DFT results

CuGaCrO4 (P4122) | r2SCAN+U | volume of the unit cell: 285.9 Å³ | number of atoms in the cell: 28 | volume per atom: 10.21 Å³
rhombohedral H$_4$InNa (No. 166) | PBE | unit-cell volume (hexagonal axes, Z = 3): 208.9 Å³
tetragonal Ba$_5$Bi$_3$O (No. 140) | r2SCAN+rVV10 | volume of the unit cell (Z = 4): 1380 Å³
rhombohedral CdHg$_2$Te$_4$Zn (No. 160) | HSE06 | unit cell volume (hexagonal axes): 809.4 Å³ | number of formula units Z: 3
orthorhombic GeSe$_8$SiSn$_2$ (No. 47) | MACE-MPA-0 (machine-learned potential) | volume of the unit cell: 312.1 Å³ | number of formula units Z: 1
hexagonal BrCoO$_4$Re (No. 186) | r²SCAN | volume of the conventional unit cell (14 atoms): 296.8 Å³
Pd3CuGa4 (R3) | r²SCAN | cell volume V (hexagonal axes, 24 atoms): 347.3 Å³ | volume per atom: 14.47 Å³
Mn2Ga2Si (P-3m1) | PBEsol | volume of the unit cell (Z = 1): 68.86 Å³
orthorhombic C$_2$Hf$_2$Zr (No. 71) | HISS | volume of the conventional unit cell (Z = 2): 150.9 Å³
monoclinic Mg$_2$O$_4$S$_2$ (No. 14) | r2SCAN+rVV10 | unit cell volume: 876.2 Å³ | number of formula units Z: 8 | volume per atom: 13.69 Å³
hexagonal Mo$_2$P$_3$ (No. 187) | r2SCAN+SOC | unit cell volume (5 atoms): 77.88 Å³
orthorhombic AsFe$_2$NY (No. 63) | r²SCAN | conventional cell volume: 281.4 Å³ | number of atoms in the cell: 20 | volume per atom: 14.07 Å³